First-principles data

1. Ti6C3ON2 (C2/m, No. 12): r2SCAN meta-GGA electrons per atom (filled shells, Ti 3d) 2.6, band centre from the Fermi level (filled shells, Ti 3d) -3.82 eV, electrons per atom (filled shells, C 2p) 3.4, band centre from the Fermi level (filled shells, C 2p) -3.85 eV, electrons per atom (filled shells, O 2p) 5.0, band centre from the Fermi level (filled shells, O 2p) -6.63 eV
2. Mg3Rh4Zn (R-3m): r2SCAN meta-GGA electrons per atom (filled shells, Rh 4d) 8.8, band centre from the Fermi level (filled shells, Rh 4d) -1.78 eV, electrons per atom (filled shells, Zn 3d) 10, band centre from the Fermi level (filled shells, Zn 3d) -6.57 eV
3. KCd3Cl7·4H2O (P21/m, No. 11): r2SCAN+rVV10 electrons per atom (filled shells, K 3p) 6.0, band centre from the valence band top (filled shells, K 3p) -10.98 eV, electrons per atom (filled shells, Cd 4d) 10, band centre from the valence band top (filled shells, Cd 4d) -6.41 eV, electrons per atom (filled shells, O 2p) 5.0, band centre from the valence band top (filled shells, O 2p) -3.94 eV
4. filled skutterudite LaRu4As12 (Im-3, No. 204): r2SCAN meta-GGA electrons per atom (filled shells, La 5d) 2.0, electrons per atom (filled shells, La 4f) 0.3, band centre from the Fermi level (filled shells, La 4f) -1.40 eV, electrons per atom (filled shells, Ru 4d) 7.4, band centre from the Fermi level (filled shells, Ru 4d) -2.04 eV, electrons per atom (filled shells, As 4s) 1.6
5. WRu5 (Amm2, No. 38): r2SCAN meta-GGA electrons per atom (filled shells, W 5d) 4.8, band centre from the Fermi level (filled shells, W 5d) -3.01 eV, electrons per atom (filled shells, Ru 4d) 7.2, band centre from the Fermi level (filled shells, Ru 4d) -3.08 eV
6. Sc2Mn4Fe3C3 (C2/c, No. 15): r2SCAN meta-GGA electrons per atom (filled shells, C 2p) 3.4, band centre from the Fermi level (filled shells, C 2p) -4.42 eV
7. YScOSe2 (P4/nmm, No. 129): r2SCAN meta-GGA electrons per atom (filled shells, Y 4d) 1.3, band centre from the valence band top (filled shells, Y 4d) -3.00 eV, electrons per atom (filled shells, Sc 3d) 1.5, band centre from the valence band top (filled shells, Sc 3d) -2.51 eV, electrons per atom (filled shells, O 2p) 4.9, band centre from the valence band top (filled shells, O 2p) -2.70 eV
8. VCrGeC (P-3m1, No. 164): r2SCAN meta-GGA electrons per atom (filled shells, Ge 4p) 2.8, band centre from the Fermi level (filled shells, Ge 4p) -3.76 eV, electrons per atom (filled shells, C 2p) 3.3, band centre from the Fermi level (filled shells, C 2p) -4.64 eV
9. Ca3LaSi8 (P-4m2, No. 115): r2SCAN meta-GGA electrons per atom (filled shells, La 5d) 2.4, band centre from the Fermi level (filled shells, La 5d) -2.86 eV, electrons per atom (filled shells, La 4f) 0.2, band centre from the Fermi level (filled shells, La 4f) -1.67 eV, electrons per atom (filled shells, Si 3p) 3.2, band centre from the Fermi level (filled shells, Si 3p) -3.78 eV
10. Sc4Nb2Sn3N3 (C2/c, No. 15): r2SCAN meta-GGA electrons per atom (filled shells, Sn 5p) 2.8, band centre from the Fermi level (filled shells, Sn 5p) -3.35 eV, electrons per atom (filled shells, N 2p) 4.1, band centre from the Fermi level (filled shells, N 2p) -5.16 eV
11. MgB (R-3m, No. 166): r2SCAN meta-GGA electrons per atom (filled shells, B 2p) 3.0, band centre from the Fermi level (filled shells, B 2p) -4.12 eV
12. GdNiGe2 (Cmcm, No. 63): r2SCAN meta-GGA electrons per atom (filled shells, Gd 5d) 2.2, band centre from the Fermi level (filled shells, Gd 5d) -2.89 eV, electrons per atom (filled shells, Gd 4f) 7.1, band centre from the Fermi level (filled shells, Gd 4f) -5.49 eV, electrons per atom (filled shells, Ni 3d) 8.9, band centre from the Fermi level (filled shells, Ni 3d) -2.39 eV